Compound & Symmetry & Case & Functional & Remark & Result \\
\hline
Li3Pd4Sb & I4/mmm & - & DFT-r2SCAN & - & average Bader charge of Li 0.85 e; average Bader charge of Pd -0.73 e; average Bader charge of Sb 0.38 e \\
HfO$_2$(011) [Pbca] on a CuAlS$_2$(101) [I-42d] substrate & - & - & r²SCAN+rVV10 & - & interfacial work of separation 1.90 J m-2; closest atomic contact across the interface 1.84 angstrom; interface dipole -2.19 eV \\
TlAgMoO4 & P21/m & - & DFT-r2SCAN & - & electron effective mass m* 1.20 mₑ \\
PbFCl-type BaClF & - & (100) surface plane, BaClF-terminated, with BaClF beneath & DFT-r2SCAN & - & outward relaxation of surface Ba atoms relative to the slab center -0.20 angstrom; outward relaxation of surface Cl atoms relative to the slab center -0.02 angstrom; outward relaxation of surface F atoms relative to the slab center 0.01 angstrom \\
Nb2Ru3Ge2 & R3m & electrons & r²SCAN + spin-orbit coupling & The undoped crystal's own electrons and holes change the coefficient by 10 μV/K or more up to 10¹⁸ per cm³ at 300 K, up to 10¹⁹ at 600 K and up to 10²⁰ at 900 K, and the second set's often at heavier doping and lower temperature too. Those values hang on the gap, and on giving electrons and holes the same relaxation time. HSE06 gives these bands a gap of 0.69 eV & (S²σ/τ)_max at T = 300 K 7.5 ×10¹⁰ W/(m K² s); (S²σ/τ)_max at T = 600 K 19 ×10¹⁰ W/(m K² s); (S²σ/τ)_max at T = 900 K 30 ×10¹⁰ W/(m K² s) \\
orthorhombic LuTe$_3$ & No. 63 & hole-type charge carriers & r²SCAN + spin-orbit coupling & The undoped crystal's own electrons and holes change the coefficient by 10 μV/K or more up to 10²⁰ per cm³ at 300 K, up to 10²¹ at 600 K and up to 10²¹ at 900 K, and the second set's often at heavier doping and lower temperature too. Those values, of which some even have their sign reversed, hang on the overlap, and on giving electrons and holes the same relaxation time. r2SCAN can close a real gap & Seebeck coefficient at 600 K and a carrier concentration of 1e+18 cm⁻³ -7 μV/K; Seebeck coefficient at 600 K and a carrier concentration of 1e+19 cm⁻³ -7 μV/K; Seebeck coefficient at 600 K and a carrier concentration of 1e+20 cm⁻³ -7 μV/K; Seebeck coefficient at 600 K and a carrier concentration of 1e+21 cm⁻³ -9 μV/K \\
orthorhombic Mg$_2$Rh$_3$In & No. 65 & - & DFT-r2SCAN & - & real part of the dielectric constant at a wavelength of 633 nm -4.0; Im(ε) at 633 nm 16 \\
orthorhombic CsNi$_2$CoO$_6$ & No. 63 & (001) surface plane, non-spin-polarized & r²SCAN+U & - & surface ionization energy 3.25 eV \\
rhombohedral Cu$_3$Mn$_3$Te$_8$ & No. 166 & - & r²SCAN + spin-orbit coupling & - & orbital contribution to the Mn magnetic moment with spins oriented along the a axis 0.044 μ_B \\
monoclinic Ta$_2$VO$_6$ & No. 12 & - & AK13 & doubtful & reciprocal of the direction-averaged inverse hole effective mass 7.490 mₑ \\
RbPoO2(OH) & P-1 & - & r²SCAN shifted to the HSE06 gap + spin-orbit coupling & - & direct absorption onset at α = 1 μm⁻¹ 4.43 eV; computed absorption onset relative to the band gap 0.39 eV; direct absorption onset at α = 10 μm⁻¹ 4.70 eV; direct contribution to the absorption coefficient at 589 nm 0.00 per μm; ideal solar conversion efficiency of a 0.5 micron thick PV cell without phonon-assisted absorption 0.0 % \\
Y5Ni2Al3 & Cmcm & - & DFT-r2SCAN & - & ħω_p 1.99 eV; root-mean-square Fermi velocity 2.11 ×10⁵ m/s; ρ$_0$ × λ 28.5 ×10⁻¹⁶ Ω m²; lowest Drude plasma frequency 1.62 eV; largest intraband plasma frequency 2.17 eV; best-axis ρλ 25.4 ×10⁻¹⁶ Ω m² \\
a-Si$_{0.66}$B$_{0.34}$O$_x$N$_y$ (N/(N+O) = 0.6) & - & - & r²SCAN+rVV10 & a learned potential made the glass & site-averaged B Born charge 2.11 e; site-averaged N Born charge -2.13 e; site-averaged O Born charge -1.83 e; site-averaged Si Born charge 3.20 e \\
monoclinic Ba$_2$Ag$_5$BiS$_6$ & No. 12 & As-for-S substitution (next to 3 Ag, 2 Ba and 1 Bi), 8.33% As doping & DFT-r2SCAN & - & computed widest DOS gap near the Fermi level E$_F$ 1.346 eV; computed electronic gap between occupied and empty levels 0.000 eV \\
tetragonal Sr$_3$BN$_3$ & No. 123 & native N interstitial & r²SCAN with HSE06 band edges & - & unpaired electron count at charge 0 1; unpaired electron count at charge -1 0.00 \\
amorphous Zr0.6Sc0.4O1.8 on InAs & - & - & r²SCAN with hybrid band edges & a learned potential made the glass; this method failed its lab check & electron injection barrier 3.135 eV; hole injection barrier 2.322 eV \\